Within r2SCAN+rVV10, tetragonal CuInSe2(110) covered by trigonal SrMg2As2(10-11), coincidence cell 2 is found to have a work of separation of 0.542 J/m2, a shortest nearest-neighbour distance across the interface of 2.45 Å and an interfacial dipole shift of -1.27 eV.
Within r2SCAN+rVV10, Pt(111) on La2SiO5(100) (X1 oxyorthosilicate structure) (remark: this method failed a lab check: a work of adhesion's change between two substrates) is found to have a work of separation of 1.23 J/m2, a work of adhesion W_ad (at most 2γ_metal) of 1.23 J/m2 and a wetting angle of 114 deg.
tetragonal FePt(100) covered by cubic ThN(100) was studied in r2SCAN+rVV10, where its work of separation equals 3.85 J/m2, its shortest nearest-neighbour distance across the interface equals 2.22 Å and its work function difference (ThN minus FePt) equals -2.24 eV.
cubic InP(110) covered by cubic MnO(100) was studied in r2SCAN+rVV10, where its work of separation equals 0.56 J/m2, its shortest nearest-neighbour distance across the interface equals 2.66 Å and its interfacial dipole shift equals -0.43 eV.
the Rh(001)–AlF3(11−20) interface was studied in r2SCAN+rVV10 (remark: this method failed a lab check: a work of adhesion's change between two substrates), where its work of separation equals 0.49 J/m2, its work of adhesion W_ad (at most 2γ_metal) equals 0.49 J/m2 and its wetting angle equals 147 deg.
tetragonal TiGa3(101) covered by hexagonal Co(0001) was studied in r2SCAN+rVV10, where its work of separation equals 3.43 J/m2, its shortest nearest-neighbour distance across the interface equals 2.29 Å and its work function difference (Co minus TiGa3) equals 0.556 eV.
Within r2SCAN+rVV10, rhombohedral Bi2Se3(0001) covered by rhombohedral Bi2GeTe4(0001) is found to have a work of separation of 0.31 J/m2 and a shortest nearest-neighbour distance across the interface of 3.76 Å.
Within r2SCAN+rVV10, Fm-3m ScN(100) on F-43m CdSe(100) is found to have a work of separation of 0.80 J/m2, a shortest nearest-neighbour distance across the interface of 2.30 Å and an interfacial dipole shift of -0.84 eV.
the Cd(0001)–ZrN(110) interface was studied in r2SCAN+rVV10, where its work of separation equals 1.98 J/m2, its work of adhesion W_ad (at most 2γ_metal) equals 0.919 J/m2, its wetting angle equals 0 deg and its vertical distance across the interface equals 2.49 Å.
4H SiC(10-10) on Pnnm RuP2(001) was studied in r2SCAN+rVV10, where its work of separation equals 3.43 J/m2, its shortest nearest-neighbour distance across the interface equals 1.82 Å and its interfacial dipole shift equals -0.05 eV.
the Sn(100)–AlN(10−10) interface was studied in r2SCAN+rVV10 (remark: this method failed its lab check), where its work of separation equals 1.33 J/m2, its work of adhesion W_ad (at most 2γ_metal) equals 1.19 J/m2 and its wetting angle equals 0 deg.
cubic YAg(111) covered by tetragonal In(101) was studied in r2SCAN+rVV10, where its work of separation equals 2.25 J/m2, its shortest nearest-neighbour distance across the interface equals 3.02 Å and its work function difference (In minus YAg) equals 1.34 eV.
R-3m Sb2Te3(0001) on Pnma GeS(100) was studied in r2SCAN+rVV10, where its work of separation equals 0.33 J/m2, its shortest nearest-neighbour distance across the interface equals 3.63 Å and its interfacial dipole shift equals -0.03 eV.
cubic CuI(110) covered by cubic CdSe(110) was studied in r2SCAN+rVV10, where its work of separation equals 0.73 J/m2, its smallest atom-to-atom distance between the two slabs equals 2.35 Å and its potential step due to the interface dipole equals 0.09 eV.
Within r2SCAN+rVV10, rhombohedral ZnTiO3(10-14) covered by orthorhombic GdAlO3(100) is found to have a work of separation of 2.17 J/m2, a shortest nearest-neighbour distance across the interface of 1.93 Å and an interfacial dipole shift of -0.34 eV.
orthorhombic RuB2(110) covered by cubic Nb3Te(100) was studied in r2SCAN+rVV10, where its work of separation equals 3.45 J/m2, its shortest nearest-neighbour distance across the interface equals 2.19 Å and its work function difference (Nb3Te minus RuB2) equals -1.69 eV.